Formula & Space group & Functional & Result & expt. \\
\hline
orthorhombic Ba2SiO4 & Pnma & r²SCAN0 & formation energy from the elements -3.31 eV atom⁻¹ & formation enthalpy -2287.8 kJ/mol (298 K) \\
LiLa₄Mn₃O₁₂ & P1̄ & r²SCAN+U & atomic volume 11.6 Å³/atom & - \\